With r2SCAN meta-GGA, we obtain for Pb4HgSe2Te3 in R3m a cell volume V (hexagonal axes, 30 atoms) of 951.2 Å³.

Calculations on 2H delafossite copper gallium oxide with DFT (PBEsol) yield a cell volume V (8 atoms) of 87.17 Å³ and a volume per atom of 10.90 Å³.

Calculations on Hf3SbN in Pm-3m with PET-OMat-S (machine-learned potential) yield a cell volume V of 89.21 Å³ and a number of formula units Z of 1.

With r2SCAN meta-GGA, we obtain for Zr6ZnSb2 in P-62m a cell volume V of 197.6 Å³, a number of formula units Z of 1 and a volume per atom of 21.96 Å³.

Calculations on Nb2AsP in Imm2 with HISS yield a cell volume V (8 atoms) of 130.4 Å³.

With SevenNet-l3i5 (machine-learned potential), we obtain for FeCoMnNi in P2/m (remark: not the ground state) a cell volume V (4 atoms) of 44.47 Å³ and a volume per atom of 11.12 Å³.

With r²SCAN+rVV10, we obtain for HfWSi in Pnma a cell volume V (12 atoms) of 195.5 Å³ and a volume per atom of 16.29 Å³.

Calculations on ZrNi4Sn in F-43m with r2SCAN meta-GGA yield a cell volume V (Z = 4) of 324.2 Å³ and a volume per atom of 13.51 Å³.

Calculations on Li2AgBiF6 in R3 with PET-MAD-S 1.6+D3(BJ) (machine-learned potential) yield a cell volume V (hexagonal axes) of 343.6 Å³ and a number of atoms in the cell of 30.

Calculations on MgNiZrO4 in Pnma with r²SCAN+U yield a cell volume V of 284.8 Å³ and a number of formula units Z of 4.

With PET-OMat-S (machine-learned potential), we obtain for HfMoN2 in P3m1 a cell volume V (12 atoms) of 132.9 Å³.

With DFT (PBE), we obtain for ZrTi2B2O in Cmmm a cell volume V (12 atoms) of 133.1 Å³.

With r2SCAN meta-GGA, we obtain for Ag6GeSO8 in I41/amd a cell volume V (64 atoms) of 890.3 Å³ and a volume per atom of 13.91 Å³.

With r²SCAN+rVV10, we obtain for ZrNbTe2I2 in Imm2 a cell volume V (24 atoms) of 742.8 Å³.

Calculations on RuSe2 (ruthenium diselenide) in Pa-3 with HSE06 hybrid DFT yield a cell volume V of 208.8 Å³ and a number of formula units Z of 4.

Calculations on PtZnIn in F-43m with r2SCAN meta-GGA yield a cell volume V of 235.2 Å³ and a number of formula units Z of 4.